HfFeIrGa in F-43m, cubic by MACE-MPA-0 (machine-learned potential) → volume of the conventional unit cell 239.1 Å³, number of atoms in the cell 16
SrLaAuSTe2 in Cmcm by SevenNet-l3i5 (machine-learned potential) → volume of the conventional unit cell (24 atoms) 717.7 Å³
Mg2VWO6 in P1, triclinic by r²SCAN+U → volume of the conventional unit cell (10 atoms) 105.1 Å³
LuAu2B2C in I4/mmm, tetragonal by PW91 → volume of the conventional unit cell (Z = 2) 166.9 Å³
Hf2MnN in Cmcm, orthorhombic by PET-OMat-S (machine-learned potential) → volume of the conventional unit cell (16 atoms) 237.9 Å³
FrBe2BO3F2 in R32, rhombohedral by BEEF-vdW → volume of the conventional unit cell (hexagonal axes, Z = 3) 400.5 Å³, volume per atom 14.83 Å³
Sc2BiSe in R-3m by rev-vdW-DF2 → volume of the conventional unit cell (hexagonal axes) 284.2 Å³, number of atoms in the cell 12
Zr2Ru3IrSi2Ge in Amm2 by PET-OMat-S (machine-learned potential) → volume of the conventional unit cell (18 atoms) 278.4 Å³, volume per atom 15.47 Å³